| Formula | Space group | System | Theory | Remark | Work function [eV] |
|---|---|---|---|---|---|
| (101̄1) C14 Laves phase Mg₂Ba surface | - | outermost layer half a layer of Mg, subsurface Mg and Ba | DFT (r2SCAN) | - | 2.48 |
| Cu₄Mg₂Ca | - | film, in (100) orientation,, about 8 Å thick, orientation given in the ordered crystal's axes, with nickel in place of the outermost copper | optB88-vdW | doubtful | 3.61 |
| (112̄0) trigonal Cu₃Ni₂Pt surface | P3m1 | slab thickness = 5.2 Å | DFT (PBEsol) | - | 4.72 |
| Nb2Cu | P4/nmm | (001) surface, 9.0 Å film | N12 | - | 3.28 |
| (101) orthorhombic Ti₂BN surface | Cmcm | - | DFT (r2SCAN) | - | 3.59 |
| (001) tetragonal IrMnCaGe₂ surface | I4̄m2 | outermost layer Ge, subsurface MnIr | DFT (r2SCAN) | - | 4.65 |
| (100) tetragonal Hf₄Se surface | I4̄2d | slab thickness = 4.1 Å | optB88-vdW | - | 2.82 |
| (105) tetragonal Ni₂BaP₂ surface | I4/mmm | spin-unpolarized | DFT (r2SCAN) | - | 2.81 |
| (112̄0) hexagonal Zn₄RhIrSi₂ surface | P6̄m2 | slab thickness = 6.0 Å | DFT (r2SCAN) | doubtful: the cell's symmetry or starting geometry may have kept it from a lower structure | 4.80 |
| TaNb2C3 | P4/nmm | (100) surface, 7.9 Å film | r2SCAN+SOC | - | 3.77 |
| (101̄1) hexagonal In₂Pd₄LaSr surface | P6̄m2 | outermost layer Sr, subsurface Pd | DFT (r2SCAN) | - | 2.82 |
| (100) tetragonal InRh₂La₂ surface | P4/mbm | slab thickness = 3.8 Å | r2SCAN+SOC | doubtful | 2.36 |
| (100) tetragonal PdLaSb₂ surface | P4/nmm | slab thickness = 8.9 Å | hybrid DFT (HSE06) | - | 3.79 |
| TaZrHfS₆ | - | freestanding sheet, both in-plane lattice constants changed by +2.4% | r2SCAN+rVV10 | doubtful | 5.24 |
| (100) tetragonal AlNiTi₂ surface | I4/mmm | slab thickness = 10.3 Å | DFT (PBEsol) | - | 4.18 |
| 1T'-TaTe2 | C2/m | (20-1) surface | vdW-DF3-opt2 | - | 4.99 |
| (101̄1) hexagonal CuEuP surface | P6₃/mmc | outermost layer Eu, subsurface Cu | DFT (r2SCAN) | - | 2.54 |
| BaLaTe2 | R-3m | (11-20) surface, 9.3 Å film | rMS-RPBEl | - | 2.37 |
| (100) tetragonal PtNi₃Si₂ surface | P4mm | outermost layer Ni₂Si, subsurface NiPtSi | DFT (r2SCAN) | - | 4.75 |
| (201) tetragonal ordered K₀.₅Na₀.₅TcO₃ surface | P4/mmm | - | DFT (r2SCAN) | - | 3.91 |
| Ca9Bi3N2 | P-3m1 | (10-11) surface, ending in Ca6N2 over Ca | r2SCAN+rVV10 | - | 3.28 |
| Mg3FeAl9Si5 | P-62m | (0001) surface, ending in 2 Si over 3 Al | DFT (r2SCAN) | - | 4.56 |
| Y3Ir3Al | Cmcm | (130) surface | DFT (r2SCAN) | - | 3.53 |
| ZrGeSb | P4/nmm | (001) surface, ending in Sb over Zr | DFT (r2SCAN) | - | 4.92 |
| (011̄1) trigonal SnAc₃Se₂ surface | P3̄m1 | - | r2SCAN+rVV10 | - | 3.12 |
| VTi₂HfO₈ | - | film, in (001) orientation,, about 10 Å thick, orientation given in the ordered crystal's axes, with selenium in place of the outermost oxygen | HISS | doubtful: this k-mesh is coarse for a metal | 6.16 |
| Pt5ZnAs | P4/mmm | (101) surface, ending in half a plane of Pt over Pt and Pt | DFT (r2SCAN) | - | 4.99 |
| (110) filled skutterudite Ru₄PrSb₁₂ surface | - | outermost layer Ru₂Sb₂, subsurface 2 Sb | DFT (r2SCAN) | - | 4.59 |
| (101) orthorhombic Ru₆Zr₅Mg surface | Immm | - | DFT (r2SCAN) | - | 3.69 |
| CrAs | P4/nmm | (001) surface | DFT (r2SCAN) | - | 5.13 |
| YPd6Sn | Fm-3m | (110) surface | DFT (PBEsol) | - | 4.20 |
| NbV2 | P63/mmc | (10-10) surface, 4.4 Å film | r2SCAN+SOC | - | 4.10 |